First-principles data

compound; symmetry; functional; result
rhombohedral ScZr2Fe9; R-3m; DFT-r2SCAN; "smallest iron–iron separation d_min 2.44 angstrom; minimum Zr–Fe interatomic distance 2.86 angstrom; minimum Sc–Fe interatomic distance 2.88 angstrom"
orthorhombic Hf2Ti; Pnma; DFT-r2SCAN; minimum Hf–Ti interatomic distance 2.85 angstrom
orthorhombic Na3IO4; Pmn2_1; DFT-r2SCAN; "minimum I–O interatomic distance 1.86 angstrom; minimum Na–O interatomic distance 2.33 angstrom"
tetragonal YHfNi2; P4/mmm; DFT-r2SCAN; "minimum Hf–Ni interatomic distance 2.66 angstrom; minimum Y–Ni interatomic distance 3.02 angstrom"
cubic Fr2NaLuBr6; Fm-3m; r2SCAN+rVV10; "minimum Lu–Br interatomic distance 2.72 angstrom; minimum Na–Br interatomic distance 2.86 angstrom; minimum Fr–Br interatomic distance 3.95 angstrom"
rhombohedral Na2InAlF6; R3; DFT-r2SCAN; "minimum Al–F interatomic distance 1.79 angstrom; minimum Na–F interatomic distance 2.26 angstrom; minimum In–F interatomic distance 2.45 angstrom"
orthorhombic GdAuZn2; Cmcm; DFT-r2SCAN; "smallest zinc–zinc separation d_min 2.55 angstrom; minimum Au–Zn interatomic distance 2.71 angstrom; minimum Gd–Au interatomic distance 2.97 angstrom"
hexagonal Mg4RhIrSn2; P-6m2; DFT-r2SCAN; "minimum Ir–Sn interatomic distance 2.62 angstrom; minimum Rh–Sn interatomic distance 2.62 angstrom; minimum Mg–Ir interatomic distance 2.81 angstrom; minimum Mg–Rh interatomic distance 2.82 angstrom"
SrAu10Al2; Fmmm; DFT-r2SCAN; "minimum Au–Al interatomic distance 2.66 angstrom; smallest gold–gold separation d_min 2.76 angstrom; minimum Sr–Au interatomic distance 3.15 angstrom"
monoclinic Sr4LaMn5O13; P2/m; r2SCAN+U; "minimum Mn–O interatomic distance 1.86 angstrom; minimum Sr–O interatomic distance 2.61 angstrom; minimum La–O interatomic distance 2.64 angstrom"
rhombohedral BaNi6Al12; R-3m; DFT-r2SCAN; "minimum Ni–Al interatomic distance 2.36 angstrom; minimum Ba–Al interatomic distance 3.35 angstrom"
monoclinic KUO(PO4); C2/c; r2SCAN+U; "minimum P–O interatomic distance 1.55 angstrom; minimum U–O interatomic distance 2.10 angstrom; minimum K–O interatomic distance 2.56 angstrom"